Calculated properties

compound  space group  theory  Fermi-surface average of v<sub>F</sub> [10⁵ m/s]
MoAu<sub>3</sub>  R-3m  r2SCAN+rVV10  5.505